First-principles data

Within PBE0, the (V_{Al} + Y_{Al}) complex in α-alumina (space group No. 167) (remark: the host may rearrange around Y_Al–v_Al(+3); Y_Al–v_Al can rearrange into a lower defect; v_Al(+2) can rearrange into a lower defect; the host may rearrange around v_Al(+2); v_Al can rearrange into a lower defect) is found to have a pairing energy for (Y_{Al}–V_{Al})••• formed from Y_{Al}• + V_{Al}•• (positive = bound) of 0.54 eV.

Within HSE06, the (V_{Si} + As_{Si}) complex in zinc-blende Si₀.₅Ge₀.₅ (ordered arrangement of the alloy atoms) (remark: As_Si–v_Si(0) can rearrange into a lower defect) is found to have a pairing energy for neutral defects (positive = bound) of 1.12 eV.

Within HSE06, S on N's site next to a vacancy of B in BN (space group F-43m) is found to have a pairing energy for p-type limit, EF = Ev (positive = bound) of 2.18 eV and a pairing energy for EF = Ev + Eg/2 (positive = bound) of 4.22 eV.

Within PBE0, the (Hᵢ + N_{O}) complex in C-type scandium oxide (remark: N_O–H_i(+5) may not be converged) is found to have a pairing energy for (N_{O}–Hᵢ)••••• formed from N_{O}•••• + Hᵢ• (positive = bound) of -0.73 eV.

Within HSE06, the (Hᵢ + N_{O}) complex in MgO (magnesium oxide) is found to have a pairing energy for EF = Ev + Eg/2 (positive = bound) of 2.55 eV, a pairing energy for n-type limit, EF = Ec (positive = bound) of -0.33 eV and a pairing energy for neutral defects (positive = bound) of 5.62 eV.

The (V_{Si} + As_{Si}) complex in 4H-silicon carbide was studied in r²SCAN (remark: As_Si–v_Si(+1) can rearrange into a lower defect; As_Si–v_Si can rearrange into a lower defect; v_Si can rearrange into a lower defect), where its pairing energy for (As_{Si}–V_{Si})• formed from As_{Si}• + V_{Si}× (positive = bound) equals 0.03 eV.

The (Fᵢ + Mn_{Ga}) complex in GaN (gallium nitride) was studied in HSE06 (remark: Mn_Ga–F_i can rearrange into a lower defect; F_i can rearrange into a lower defect), where its pairing energy for (Mn_{Ga}–Fᵢ)•• formed from Mn_{Ga}• + Fᵢ• (positive = bound) equals 0.51 eV, its pairing energy for (Mn_{Ga}–Fᵢ)• formed from Mn_{Ga}• + Fᵢ× (positive = bound) equals 1.15 eV, its pairing energy for (Mn_{Ga}–Fᵢ)× formed from Mn_{Ga}• + Fᵢ′ (positive = bound) equals 1.34 eV, its pairing energy for (Mn_{Ga}–Fᵢ)′ formed from Mn_{Ga}× + Fᵢ′ (positive = bound) equals 1.12 eV and its pairing energy for (Mn_{Ga}–Fᵢ)′′ formed from Mn_{Ga}′ + Fᵢ′ (positive = bound) equals -0.26 eV.

Within r²SCAN, the (Hᵢ + F_{O}) complex in rhombohedral lanthanum aluminate (space group No. 167) is found to have a pairing energy for (F_{O}–Hᵢ)•• formed from F_{O}• + Hᵢ• (positive = bound) of -0.07 eV.

The (Mg_{Si} + C_{O}) complex in quartz (silica) (space group No. 154) was studied in HSE06 (remark: C_O–Mg_Si(+1) may not be converged), where its pairing energy for EF = Ev + Eg/2 (positive = bound) equals 2.92 eV.

The (Ta_{Mo} + P_{S}) complex in 2H-molybdenum disulfide (space group No. 194) was studied in HSE06, where its pairing energy for EF = Ev + Eg/2 (positive = bound) equals -0.77 eV and its pairing energy for n-type limit, EF = Ec (positive = bound) equals -0.77 eV.

The (V_{N} + C_{N}) complex in sinoite (disilicon dinitride oxide) was studied in HSE06 (remark: C_N–v_N can rearrange into a lower defect; v_N(+3) can rearrange into a lower defect; v_N can rearrange into a lower defect), where its pairing energy for (C_{N}–V_{N})••• formed from C_{N}× + V_{N}••• (positive = bound) equals 0.24 eV.

Within r²SCAN, Si on Hf's site next to Ta on Hf's site in monoclinic HfO2 (space group P21/c) is found to have a pairing energy for (Si_{Hf}–Ta_{Hf})•• formed from Si_{Hf}• + Ta_{Hf}• (positive = bound) of 0.10 eV, a pairing energy for (Si_{Hf}–Ta_{Hf})• formed from Si_{Hf}× + Ta_{Hf}• (positive = bound) of 0.37 eV, a pairing energy for (Si_{Hf}–Ta_{Hf})× formed from Si_{Hf}× + Ta_{Hf}× (positive = bound) of 0.39 eV and a pairing energy for (Si_{Hf}–Ta_{Hf})′ formed from Si_{Hf}′ + Ta_{Hf}× (positive = bound) of 0.19 eV.

Within PBE0, the (V_{In} + F_{O}) complex in c-indium oxide is found to have a pairing energy for (F_{O}–V_{In})′′ formed from F_{O}• + V_{In}′′′ (positive = bound) of 1.68 eV.

Within r²SCAN, the (V_{Sn} + Nb_{Sn}) complex in rutile tin dioxide (remark: Nb_Sn–v_Sn can rearrange into a lower defect; v_Sn can rearrange into a lower defect) is found to have a pairing energy for (Nb_{Sn}–V_{Sn})′′ formed from Nb_{Sn}• + V_{Sn}′′′ (positive = bound) of 2.81 eV.

Within r²SCAN, the (Mg_{Hf} + La_{Zr}) complex in ordered Hf₀.₅Zr₀.₅O₂ (space group No. 7) (ordered arrangement of the alloy atoms) (remark: the host may rearrange around La_Zr–Mg_Hf(-1); the host may rearrange around Mg_Hf(0)) is found to have a pairing energy for (La_{Zr}–Mg_{Hf})′ formed from La_{Zr}′ + Mg_{Hf}× (positive = bound) of 1.08 eV.

Within PBE0, the (C_{Si} + Al_{Si}) complex in beta-silicon nitride (space group No. 176) is found to have a pairing energy for (Al_{Si}–C_{Si})× formed from Al_{Si}× + C_{Si}× (positive = bound) of 0.94 eV, a pairing energy for (Al_{Si}–C_{Si})′ formed from Al_{Si}′ + C_{Si}× (positive = bound) of 0.17 eV, a pairing energy for (Al_{Si}–C_{Si})′′ formed from Al_{Si}′ + C_{Si}′ (positive = bound) of -0.12 eV and a pairing energy for (Al_{Si}–C_{Si})′′′ formed from Al_{Si}′ + C_{Si}′′ (positive = bound) of -0.60 eV.

The (Sr_{Zr} + Nb_{Zr}) complex in monoclinic zirconia (space group No. 14) was studied in HSE06, where its pairing energy for (Nb_{Zr}–Sr_{Zr})′ formed from Nb_{Zr}• + Sr_{Zr}′′ (positive = bound) equals 0.58 eV, its pairing energy for (Nb_{Zr}–Sr_{Zr})′′ formed from Nb_{Zr}× + Sr_{Zr}′′ (positive = bound) equals 0.16 eV and its pairing energy for (Nb_{Zr}–Sr_{Zr})′′′ formed from Nb_{Zr}′ + Sr_{Zr}′′ (positive = bound) equals -0.25 eV.

The (Hᵢ + Si_{B}) complex in cubic boron arsenide was studied in r²SCAN, where its pairing energy for (Si_{B}–Hᵢ)× formed from Si_{B}• + Hᵢ′ (positive = bound) equals 1.15 eV.

Within HSE06, the (N_{O} + Ca_{Y}) complex in cubic yttrium oxide is found to have a pairing energy for (Ca_{Y}–N_{O})••• formed from Ca_{Y}′ + N_{O}•••• (positive = bound) of 1.71 eV, a pairing energy for (Ca_{Y}–N_{O})•• formed from Ca_{Y}′ + N_{O}••• (positive = bound) of 1.65 eV, a pairing energy for (Ca_{Y}–N_{O})• formed from Ca_{Y}′ + N_{O}•• (positive = bound) of 0.77 eV, a pairing energy for (Ca_{Y}–N_{O})′ formed from Ca_{Y}′ + N_{O}× (positive = bound) of 0.03 eV and a pairing energy for (Ca_{Y}–N_{O})′′ formed from Ca_{Y}′ + N_{O}′ (positive = bound) of -0.58 eV.

Within HSE06, the (V_{Si} + P_{Si}) complex in hafnon (hafnium silicate) (remark: P_Si–v_Si(-3) may not be converged; P_Si–v_Si can rearrange into a lower defect; v_Si(-4) may not be converged; v_Si can rearrange into a lower defect) is found to have a pairing energy for EF = Ev + Eg/2 (positive = bound) of 0.94 eV.

Si on Ga's site next to a vacancy of In in InGaZnO4 (space group P2/m) (an ordered alloy) was studied in HSE06 (remark: Si_Ga–v_In(+2) can rearrange into a lower defect; the host may rearrange around Si_Ga–v_In(+2); a lower state of Si_Ga–v_In(+2) may be missing; Si_Ga–v_In can rearrange into a lower defect; the host may rearrange around v_In(0)), where its pairing energy for (Si_{Ga}–V_{In})•• formed from Si_{Ga}• + V_{In}× + h⁺ (positive = bound) equals 0.82 eV.

Within PBE0, the (Liᵢ + Mg_{Zn}) complex in ZnO (zinc oxide) is found to have a pairing energy for (Mg_{Zn}–Liᵢ)• formed from Mg_{Zn}× + Liᵢ• (positive = bound) of 0.01 eV.

The (Hᵢ + V_{Si}) complex in Si (silicon) was studied in r²SCAN, where its pairing energy for (V_{Si}–Hᵢ)• formed from V_{Si}× + Hᵢ• (positive = bound) equals 1.87 eV, its pairing energy for (V_{Si}–Hᵢ)× formed from V_{Si}′ + Hᵢ• (positive = bound) equals 2.28 eV and its pairing energy for (V_{Si}–Hᵢ)′ formed from V_{Si}× + Hᵢ′ (positive = bound) equals 2.39 eV.

Be on Ga's site next to Ca on Ga's site in β-Ga2O3 (space group C2/m) was studied in HSE06 (remark: the host may rearrange around Be_Ga–Ca_Ga(+1)), where its pairing energy for Fermi level at the host's own trapped hole's level (positive = bound) equals 0.99 eV.

The (N_{S} + C_{S}) complex in 2H-tungsten disulfide was studied in HSE06, where its pairing energy for p-type limit, EF = Ev (positive = bound) equals 0.34 eV, its pairing energy for EF = Ev + Eg/2 (positive = bound) equals 0.33 eV and its pairing energy for neutral defects (positive = bound) equals 0.34 eV.

Within HSE06, the (Ga_{As} + As_{Ga}) complex in GaAs (gallium arsenide) is found to have a pairing energy for p-type limit, EF = Ev (positive = bound) of 1.28 eV, a pairing energy for EF = Ev + Eg/2 (positive = bound) of 2.26 eV, a pairing energy for n-type limit, EF = Ec (positive = bound) of 1.62 eV and a pairing energy for neutral defects (positive = bound) of 2.68 eV.

The (V_{As} + Sn_{In}) complex in CuAu-I ordered In₀.₅Ga₀.₅As (ordered arrangement of the alloy atoms) was studied in HSE06, where its pairing energy for (Sn_{In}–V_{As})•• formed from Sn_{In}• + V_{As}• (positive = bound) equals -0.04 eV and its pairing energy for (Sn_{In}–V_{As})× formed from Sn_{In}• + V_{As}• + 2 e⁻ (positive = bound) equals 0.11 eV.

The (V_{Ga} + Cd_{Ga}) complex in GaP (gallium phosphide) was studied in HSE06 (remark: Cd_Ga–v_Ga(0) can rearrange into a lower defect; the host may rearrange around Cd_Ga–v_Ga(0); Cd_Ga–v_Ga can rearrange into a lower defect; v_Ga can rearrange into a lower defect), where its pairing energy for (Cd_{Ga}–V_{Ga})× formed from Cd_{Ga}′ + V_{Ga}× + h⁺ (positive = bound) equals 1.88 eV.

Within r²SCAN, the (N_{O} + Al_{La}) complex in hexagonal lanthanum oxide (remark: the host may rearrange around Al_La–N_O(+7); Al_La–N_O(+7) may not be converged; the host may rearrange around N_O(+7); N_O(+7) may not be converged) is found to have a pairing energy for (Al_{La}–N_{O})••••••• formed from Al_{La}× + N_{O}••••••• (positive = bound) of 1.92 eV.

The (Fᵢ + O_{F}) complex in fluorite calcium fluoride was studied in PBE0 (remark: O_F–F_i(-2) is lower with its parts further apart), where its pairing energy for (O_{F}–Fᵢ)′′ formed from O_{F}′ + Fᵢ′ (positive = bound) equals -0.44 eV.

Within r²SCAN, the (Hᵢ + Be_{Al}) complex in AlAs (aluminum arsenide) is found to have a pairing energy for (Be_{Al}–Hᵢ)× formed from Be_{Al}′ + Hᵢ• (positive = bound) of 0.96 eV.

Within HSE06, the (V_{O} + V_{Be}) complex in wurtzite beryllium oxide (space group No. 186) is found to have a pairing energy for p-type limit, EF = Ev (positive = bound) of 0.42 eV, a pairing energy for EF = Ev + Eg/2 (positive = bound) of 2.28 eV and a pairing energy for neutral defects (positive = bound) of 7.70 eV.